DFT results

Task: estimate the r2SCAN+rVV10 result for a film of Pnma Cr$_{3}$C$_{2}$(001) on Cmc2$_{1}$ Rb$_{2}$Se$_{3}$(010) (remark: this method failed a lab check: work of separation).
Answer: work of separation per unit area 1.78 J/m²

Task: estimate the r2SCAN+rVV10 result for P63/mmc AgCoO2(0001) on P63/mmc BN(0001).
Answer: work of separation per unit area 0.536 J/m², smallest cross-interface atomic separation 2.56 Å and interface dipole potential 1.42 eV

Task: estimate the r2SCAN+rVV10 result for a film of P4/nmm LaOBr(001) on Pbca PdSe$_{2}$(001).
Answer: work of separation per unit area 0.344 J/m², smallest cross-interface atomic separation 3.43 Å and interface dipole potential 0.0558 eV

Q: What does r2SCAN+rVV10 give for a film of P6/mmm LaZn$_{5}$(11-21) on P6$_{3}$mc AlN(10-10) (remark: this method failed a lab check: work of separation)?
A: The work of separation per unit area is 2.11 J/m².

Q: What does r2SCAN+rVV10 give for a film of Im-3m Ta(110) on C2/c SrSiO$_{3}$(11-1) (remark: this method failed a lab check: work of separation)?
A: The work of separation per unit area is 1.09 J/m².

Q: What does r2SCAN+rVV10 give for a film of Cmcm BaPd(010) on Pm-3m BaSnO$_{3}$(100) (remark: this method failed a lab check: work of separation)?
A: The work of separation per unit area is 2.08 J/m².

Task: estimate the r2SCAN+rVV10 result for Cmcm ZrSi2(010) on Fm-3m HfC(100).
Answer: work of separation per unit area 2.36 J/m², smallest cross-interface atomic separation 1.89 Å and contact potential difference 0.33 eV

Q: What does r2SCAN+rVV10 give for a film of Cmm2 V$_{2}$MoO$_{8}$(010) on P6$_{3}$/mmc MoTe$_{2}$(0001)?
A: The work of separation per unit area is 0.351 J/m², the smallest cross-interface atomic separation is 3.20 Å and the interface dipole potential is 1.38 eV.

Q: What does r2SCAN+rVV10 give for a film of I-42d MgGeAs$_{2}$(001) on Pnma SrHfO$_{3}$(010)?
A: The work of separation per unit area is 1.22 J/m², the smallest cross-interface atomic separation is 1.99 Å and the interface dipole potential is 0.87 eV.

Task: estimate the r2SCAN+rVV10 result for a film of Cm AlGa$_{3}$N$_{4}$(010) [wurtzite (11-20)] on P-4m2 InGaP$_{2}$(100) [zincblende (110)].
Answer: work of separation per unit area 1.21 J/m², smallest cross-interface atomic separation 1.79 Å and interface dipole potential -0.380 eV

Task: estimate the r2SCAN+rVV10 result for a film of P4$_{2}$/mnm MgF$_{2}$(100) on F-43m GaP(110).
Answer: work of separation per unit area 0.496 J/m², smallest cross-interface atomic separation 1.95 Å and interface dipole potential -0.535 eV

Q: What does r2SCAN+rVV10 give for Pm-3m NiAl(110) on Fm-3m MgO(100) (remark: this method failed a lab check: work of separation)?
A: The work of separation per unit area is 0.683 J/m².

Task: estimate the r2SCAN+rVV10 result for C2/m Nb2Se(001) on Im-3m Mo(110).
Answer: work of separation per unit area 2.63 J/m², smallest cross-interface atomic separation 2.54 Å and contact potential difference -1.04 eV

Task: estimate the r2SCAN+rVV10 result for a film of R3m MoS$_{2}$(0001) on P4$_{2}$/nmc ZrO$_{2}$(101).
Answer: work of separation per unit area 0.36 J/m², smallest cross-interface atomic separation 2.99 Å and interface dipole potential 0.05 eV

Task: estimate the r2SCAN+rVV10 result for a film of Fm-3m RbH(100) on Pnma SrCaSn(001).
Answer: work of separation per unit area 0.570 J/m², smallest cross-interface atomic separation 2.28 Å and interface dipole potential -2.07 eV

Task: estimate the r2SCAN+rVV10 result for a film of P6$_{3}$/mmc NiSb(10-10) on P6$_{3}$/mmc Nb$_{2}$AlC(0001).
Answer: work of separation per unit area 3.07 J/m², smallest cross-interface atomic separation 2.55 Å and contact potential difference -0.0598 eV

Task: estimate the r2SCAN+rVV10 result for the interface between Pt(001) and KCl(001) (rock salt structure) (remark: this method failed a lab check: a work of adhesion's change between two substrates).
Answer: interface separation energy 0.57 J/m², metal–substrate work of adhesion W$_{a}$ (not exceeding 2σ_metal) 0.57 J/m² and equilibrium contact angle 141 degrees

Q: What does r2SCAN+rVV10 give for a film of P6$_{3}$/mmc Hf(0001) on I-4 BAsO$_{4}$(100) (remark: this method failed a lab check: work of separation)?
A: The work of separation per unit area is 4.84 J/m².

Q: What does r2SCAN+rVV10 give for a film of R-3c Al$_{2}$O$_{3}$(01-12) on P-3m1 SrZn$_{2}$P$_{2}$(0001), coincidence cell 2?
A: The work of separation per unit area is 1.01 J/m², the smallest cross-interface atomic separation is 2.05 Å and the interface dipole potential is -0.359 eV.

Q: What does r2SCAN+rVV10 give for a film of P6$_{3}$/m Si$_{3}$N$_{4}$(10-10) on Fm-3m GeTe(100)?
A: The work of separation per unit area is 1.45 J/m², the smallest cross-interface atomic separation is 1.99 Å and the interface dipole potential is 2.19 eV.

Task: estimate the r2SCAN+rVV10 result for a film of Fm-3m Xe(111) on P-3m1 CaMg$_{2}$As$_{2}$(0001).
Answer: work of separation per unit area 0.172 J/m², smallest cross-interface atomic separation 3.37 Å and interface dipole potential -0.867 eV

Task: estimate the r2SCAN+rVV10 result for a film of P6/mmm NbB$_{2}$(0001) on Fm-3m TaN(100).
Answer: work of separation per unit area 3.95 J/m², smallest cross-interface atomic separation 2.18 Å and contact potential difference 1.59 eV

Task: estimate the r2SCAN+rVV10 result for a film of I4/m Ba$_{2}$CaWO$_{6}$(001) on P-4m2 AlInP$_{2}$(100) [zincblende (110)].
Answer: work of separation per unit area 1.25 J/m², smallest cross-interface atomic separation 1.78 Å and interface dipole potential -3.31 eV

Task: estimate the r2SCAN+rVV10 result for a film of Cmcm YGe(001) on P-4m2 Si$_{3}$Ge(210) [diamond structure (310)] (remark: this method failed a lab check: work of separation).
Answer: work of separation per unit area 1.91 J/m²